Computed values

Compound & Space group & Method & Result \\
\hline
lanthanum rhodium antimonide La$_{6}$RhSb$_{2}$ & P$\bar{6}$2m & r2SCAN+rVV10 & energy above the convex hull 42 meV atom⁻¹; E$_{coh}$ 4.98 eV/atom; DOS(E$_{F}$) 0.91 per eV per atom; Sommerfeld parameter γ from the bare DOS at E$_{F}$ 19.35 mJ/(mol K²); calculated density 7.04 g cm⁻³; spin-orbit-corrected formation energy per atom -0.889 eV/atom \\
Mg2Zn2Al3 & C2/m & r2SCAN & energy above the convex hull 65 meV atom⁻¹; E$_{coh}$ 2.46 eV/atom; DOS(E$_{F}$) 0.33 per eV per atom; Sommerfeld parameter γ from the bare DOS at E$_{F}$ 5.39 mJ/(mol K²); calculated density 3.49 g cm⁻³ \\
manganese mononitride (MnN) & Pmmn & r2SCAN & energy above the convex hull 174 meV atom⁻¹; E$_{coh}$ 4.42 eV/atom; DOS(E$_{F}$) 0.35 per eV per atom; Sommerfeld parameter γ from the bare DOS at E$_{F}$ 1.66 mJ/(mol K²); calculated density 4.91 g cm⁻³ \\
Sn4AsSe3 & I4/mmm & r2SCAN+rVV10 & energy above the convex hull 57 meV atom⁻¹; E$_{coh}$ 3.45 eV/atom; DOS(E$_{F}$) 0.34 per eV per atom; Sommerfeld parameter γ from the bare DOS at E$_{F}$ 6.32 mJ/(mol K²); calculated density 6.32 g cm⁻³; spin-orbit-corrected formation energy per atom -0.316 eV/atom \\
niobium arsenide Nb$_{3}$As & P4$_{2}$/n & r2SCAN & energy above the convex hull 0.0 meV atom⁻¹; E$_{coh}$ 6.05 eV/atom; DOS(E$_{F}$) 0.60 per eV per atom; Sommerfeld parameter γ from the bare DOS at E$_{F}$ 5.64 mJ/(mol K²); calculated density 8.46 g cm⁻³ \\
Y3PtGa5 & P-62m & r2SCAN & energy above the convex hull 13 meV atom⁻¹; E$_{coh}$ 4.49 eV/atom; DOS(E$_{F}$) 0.23 per eV per atom; Sommerfeld parameter γ from the bare DOS at E$_{F}$ 4.95 mJ/(mol K²); calculated density 7.58 g cm⁻³; spin-orbit-corrected formation energy per atom -0.901 eV/atom \\
NaBa3RhO6 & R-3c & r2SCAN & energy above the convex hull 0.0 meV atom⁻¹; E$_{coh}$ 4.90 eV/atom; DOS(E$_{F}$) 0.13 per eV per atom; Sommerfeld parameter γ from the bare DOS at E$_{F}$ 3.3 mJ/(mol K²); calculated density 6.00 g cm⁻³ \\
Hf$_{2}$Ni$_{9}$Sn intermetallic & P4/mmm & r2SCAN & energy above the convex hull 10 meV atom⁻¹; E$_{coh}$ 5.19 eV/atom; DOS(E$_{F}$) 0.15 per eV per atom; Sommerfeld parameter γ from the bare DOS at E$_{F}$ 4.2 mJ/(mol K²); calculated density 11.06 g cm⁻³; spin-orbit-corrected formation energy per atom -0.372 eV/atom \\